{"compound": "tetragonal Bi₂ILuO₄", "space_group": "P4/mmm, no. 123", "method": "DFT-PBEsol", "wavenumber of the lowest-lying optical phonon at the Brillouin zone centre (negative if imaginary) [cm^-1]": 58.59, "directionally averaged linear coefficient of thermal expansion (CTE) at room temperature [×10⁻⁶ K⁻¹]": 13.60, "mode-averaged Grüneisen parameter at room temperature": 1.381, "heat capacity Cp at room temperature [J/(mol K)]": 175.44, "S(298.15 K) [J/(mol K)]": 236.00}
{"compound": "trigonal Al₄As₃Sb", "space_group": "P3m1, no. 156", "method": "DFT-PBEsol", "wavenumber of the lowest-lying optical phonon at the Brillouin zone centre (negative if imaginary) [cm^-1]": 44.59, "directionally averaged linear coefficient of thermal expansion (CTE) at room temperature [×10⁻⁶ K⁻¹]": 3.451, "in-plane (⊥ c) coefficient of linear thermal expansion at room temperature [×10⁻⁶ K⁻¹]": 3.665, "linear thermal expansion coefficient parallel to the c axis at room temperature [×10⁻⁶ K⁻¹]": 3.023, "mode-averaged Grüneisen parameter at room temperature": 0.450, "heat capacity Cp at room temperature [J/(mol K)]": 178.72}
{"compound": "PbCl2", "space_group": "Fm-3m", "experiment": "PbCl2 (Pnma): linear thermal expansion coefficient 31 10⁻⁶/K (293 to 393 K), heat capacity 77.1 J/(mol K) (298 K), standard entropy 32.5 cal/(mol K) (single crystal, 298 K, emf cell measurements)", "method": "DFT-PBEsol", "wavenumber of the lowest-lying optical phonon at the Brillouin zone centre (negative if imaginary) [cm^-1]": 78.29, "directionally averaged linear coefficient of thermal expansion (CTE) at room temperature [×10⁻⁶ K⁻¹]": 31.49, "mode-averaged Grüneisen parameter at room temperature": 2.817, "heat capacity Cp at room temperature [J/(mol K)]": 78.63, "S(298.15 K) [J/(mol K)]": 136.14}
{"compound": "tetragonal AsMgNa", "space_group": "P4/nmm, no. 129", "method": "DFT-PBEsol", "wavenumber of the lowest-lying optical phonon at the Brillouin zone centre (negative if imaginary) [cm^-1]": 89.48, "directionally averaged linear coefficient of thermal expansion (CTE) at room temperature [×10⁻⁶ K⁻¹]": 23.25, "in-plane (⊥ c) coefficient of linear thermal expansion at room temperature [×10⁻⁶ K⁻¹]": 27.08, "linear thermal expansion coefficient parallel to the c axis at room temperature [×10⁻⁶ K⁻¹]": 15.59, "mode-averaged Grüneisen parameter at room temperature": 1.437, "heat capacity Cp at room temperature [J/(mol K)]": 72.45}
{"compound": "rutile germanium oxide (GeO2)", "experiment": "linear thermal expansion coefficient 4.51 10⁻⁶/K (tetragonal, 300 K, directional average), linear thermal expansion coefficient 6.1 10⁻⁶/K (rutile, in the basal plane, 298 K), linear thermal expansion coefficient 1.7 10⁻⁶/K (rutile, along c, 298 K), Grüneisen parameter 1.166 (rutile, 293 K, thermal, from Hill average bulk modulus, ultrasonic pulse), heat capacity 50.166 J/(mol K) (tetragonal, 298 K)", "method": "PET-OMAD-S (machine-learned potential)", "wavenumber of the lowest-lying optical phonon at the Brillouin zone centre (negative if imaginary) [cm^-1]": 123.0, "directionally averaged linear coefficient of thermal expansion (CTE) at room temperature [×10⁻⁶ K⁻¹]": 5.363, "in-plane (⊥ c) coefficient of linear thermal expansion at room temperature [×10⁻⁶ K⁻¹]": 6.946, "linear thermal expansion coefficient parallel to the c axis at room temperature [×10⁻⁶ K⁻¹]": 2.195, "mode-averaged Grüneisen parameter at room temperature": 1.161, "heat capacity Cp at room temperature [J/(mol K)]": 52.50}
{"compound": "BaGaGeH", "space_group": "P3m1", "method": "PET-OMAD-S (machine-learned potential)", "wavenumber of the lowest-lying optical phonon at the Brillouin zone centre (negative if imaginary) [cm^-1]": 97.23, "directionally averaged linear coefficient of thermal expansion (CTE) at room temperature [×10⁻⁶ K⁻¹]": 19.82, "in-plane (⊥ c) coefficient of linear thermal expansion at room temperature [×10⁻⁶ K⁻¹]": 8.120, "linear thermal expansion coefficient parallel to the c axis at room temperature [×10⁻⁶ K⁻¹]": 43.21, "mode-averaged Grüneisen parameter at room temperature": 1.647, "heat capacity Cp at room temperature [J/(mol K)]": 80.52}
{"compound": "SrCd2Sb2", "space_group": "P-3m1", "method": "PET-OMAD-S (machine-learned potential)", "wavenumber of the lowest-lying optical phonon at the Brillouin zone centre (negative if imaginary) [cm^-1]": 42.65, "directionally averaged linear coefficient of thermal expansion (CTE) at room temperature [×10⁻⁶ K⁻¹]": 17.27, "mode-averaged Grüneisen parameter at room temperature": 1.530, "heat capacity Cp at room temperature [J/(mol K)]": 125.10, "S(298.15 K) [J/(mol K)]": 242.40}
{"compound": "CaNi2Ge2", "space_group": "I4/mmm", "method": "PET-OMAD-S (machine-learned potential)", "wavenumber of the lowest-lying optical phonon at the Brillouin zone centre (negative if imaginary) [cm^-1]": 74.64, "directionally averaged linear coefficient of thermal expansion (CTE) at room temperature [×10⁻⁶ K⁻¹]": 19.42, "mode-averaged Grüneisen parameter at room temperature": 2.244, "heat capacity Cp at room temperature [J/(mol K)]": 121.45, "S(298.15 K) [J/(mol K)]": 167.55}